| formula | symmetry | case | functional | remark | result |
|---|---|---|---|---|---|
| tetragonal Y2W | I4/mmm, no. 139 | at 4 gigapascals | r2SCAN+SOC | - | mean atomic volume 24.8 Å^3/atom |
| hexagonal SrNi3Au2 | P6/mmm, no. 191 | - | r²SCAN | - | magnetization M 0.25 Bohr magnetons per atom |
| orthorhombic SrPd3O6 | Cmmm, no. 65 | - | r2SCANh | - | E_form -1.06 eV atom⁻¹ |
| rhombohedral ordered CdTe0.25S0.75 | R3m, no. 160 | free carriers (electrons) | r2SCAN with spin–orbit coupling | The undoped crystal's own electrons and holes change the coefficient by 10 μV/K or more up to 10¹⁸ per cm³ at 300 K, up to 10¹⁹ at 600 K and up to 10¹⁹ at 900 K, and the second set's often at heavier doping and lower temperature too. Those values hang on the gap, and on giving electrons and holes the same relaxation time. r2SCAN usually makes a gap too narrow. HSE06 gives these bands a gap of 0.37 eV | (S²σ/τ)_max at T = 300 K subject to abs(S) ≥ 100 μV/K 1.1 ×10¹⁰ W/(m K² s); (S²σ/τ)_max at T = 600 K subject to abs(S) ≥ 100 μV/K 3.4 ×10¹⁰ W/(m K² s); (S²σ/τ)_max at T = 900 K subject to abs(S) ≥ 100 μV/K 6.4 ×10¹⁰ W/(m K² s) |
| orthorhombic GdThTe4 | Imm2, no. 44 | - | r2SCAN+rVV10 | - | E_form -1.45 eV atom⁻¹ |
| monoclinic Ni2FeAlV2O8 | C2/m, no. 12 | - | r2SCAN+U | - | rigidity modulus 73 GPa; modulus of elasticity 196 GPa |
| tetragonal Sr2Pd3AuSb4 | P-4m2, no. 115 | - | r²SCAN | - | mean atomic volume 23.9 Å^3/atom |
| Sr2PdPt2 | Immm | - | r²SCAN | - | Drude plasma frequency in the a direction 3.8 eV; plasma energy ħω_p in the b direction 3.4 eV; plasma energy along the c axis 2.5 eV |
| trigonal RbTlPuCl6 | P-31c, no. 163 | - | r2SCAN+rVV10 shifted to the HSE06 gap | - | theoretical onset–gap separation (E_onset − E_gap) 0.12 eV; direct absorption onset at α = 10 μm⁻¹ 4.21 eV; absorption coefficient at 589 nm from direct transitions 0.00 per μm; limiting efficiency of a 0.5-micrometre-thick solar cell based on the direct absorption spectrum 14.3 % |
| cubic Cs3AgBr4 | Pm-3m, no. 221 | - | LDA | - | birefringence Δn (ne − no) 0.000 |
| tetragonal Zr2CrPt | P4/mmm, no. 123 | - | r²SCAN | - | plasma frequency ωp 4.49 eV; Fermi-surface rms average of vF 4.37 ×10⁵ m/s; λ × ρ0 11.6 ×10⁻¹⁶ Ω m²; ħω_p,min 3.81 eV; Drude plasma energy (maximum over directions) 4.80 eV; ρλ product along the best axis 10.5 ×10⁻¹⁶ Ω m² |
| Ba3GaSe4Cl | Pnma | - | r2SCAN+rVV10 | - | Cl NQCC (absolute value) 4.85 MHz; max. NQR freq. (Cl) 2.70 MHz |
| L10 MnGa | - | - | r²SCAN | - | reflectance trough wavelength 480 nm; minimum reflectance of the dip 45 % |
| monoclinic Na5OsO6 | C2/m, no. 12 | T = 300 K | r²SCAN | - | frequency at which the normalised accumulated lattice thermal conductivity reaches 50% 78 1/cm; frequency at which the normalised accumulated lattice thermal conductivity reaches 90% 435 1/cm |
| NaVWO6 | F-43m | - | r2SCAN+U | - | magnetization M 0.00 Bohr magnetons per atom |
| orthorhombic LaTh3N4 | Cmmm, no. 65 | - | r²SCAN | - | average volume of lanthanum atoms by Bader partitioning 20.4 Å^3; average volume of thorium atoms by Bader partitioning 20.3 Å^3; average volume of nitrogen atoms by Bader partitioning 14.8 Å^3 |
| La2Ga3Al | Fmmm | - | r²SCAN | - | Ga 4p PDOS per atom integrated over occupied states 2.3; band center ε_4p − EF of occupied Ga states -2.16 eV; Al 3p PDOS per atom integrated over occupied states 2.1; band center ε_3p − EF of occupied Al states -2.23 eV |
| rhombohedral MgTi4Co5 | R-3m, no. 166 | - | r²SCAN | - | volumetric mass density 6.39 g/cm³; signed distance to the hull of all other phases (positive above) 7 meV per atom; cohesive energy 4.73 eV atom⁻¹; DOS at the Fermi level 0.38 per eV per atom |
| monoclinic PrCm5N6 | C2/m, no. 12 | - | r²SCAN | - | N(EF) with SOC 0.10 per eV per atom |
| L10 VPt | - | - | PBEsol+SOC | - | theoretical energy band gap 0.00 eV |
| tetragonal Y5Zn2Te | I4/mcm, no. 140 | - | r²SCAN | - | magnetization M 0.16 Bohr magnetons per atom |
| trigonal NaTlUF6 | P-31c, no. 163 | - | r2SCAN+U | - | convex hull distance ΔE_hull 99 meV per atom; volumetric mass density 5.29 g/cm³ |
| MnFe2Al3 | P4/mmm | - | PBEsol+DMFT | - | largest screened d-shell local moment in the paramagnetic phase 2.155 μB; instantaneous d-shell moment (maximum over sites) 2.675 μB |
| rhombohedral CaAl2Sb2O7 | R32, no. 155 | - | r²SCAN | without LO-TO splitting | highest-frequency Γ mode without LO–TO splitting 965 1/cm |
| triclinic ordered Ga1.75Al0.25O3 | P-1, no. 2 | promethium on the gallium site, crystallographic site 2i, (x, y, z) = (0.28, 0.04, 0.04) | r2SCAN with HSE06 band edges | - | emission bandwidth at 300 K for electron capture by a center of charge +1 0.68 eV |
| SrCaCu(PO4)2 | P-1 | - | r2SCAN+U | - | asymptotic Curie temperature -1.9 K |
| CoB(110) on Ca2V2O7(001) | - | - | r2SCAN+rVV10 | this method failed a lab check: work of separation | work of separation per unit area 1.60 J/m² |
| orthorhombic CeOs2B2 | Fddd, no. 70 | - | r²SCAN | - | real permittivity ε′ at 633 nm 5.6; optical dielectric constant (imaginary part, 633 nm) 22 |
| monoclinic Ca2GaTaO6 | P21/c, no. 14 | - | r²SCAN | - | mean force-constant self-term for Ca 124 N/m; mean force-constant self-term for Ga 256 N/m; mean force-constant self-term for Ta 531 N/m; mean force-constant self-term for O 208 N/m |
| monoclinic Ga2Sn3Cl8 | C2/m, no. 12 | - | r2SCAN+rVV10 | - | theoretical energy band gap 2.44 eV |
| Sc2Se3 | Fddd | O on Se's site, site 16e at 0.37 0.12 0.12, in the growth that favours it most | r2SCAN with HSE06 band edges | - | formation energy at the VBM for charge state 0 0.91 eV |
| orthorhombic FeIr3 | Pmmn, no. 59 | 193Ir Mössbauer effect | r²SCAN | - | mean isomer shift δ with respect to metallic iridium 0.30 mm/s |